Calculated properties

HgInPb3Bi (P-6) by DFT-LDA → cell volume per atom 27.4 Å^3/atom
Ba6NiZn (P-31c) by r2SCAN meta-GGA → cell volume per atom 52.3 Å^3/atom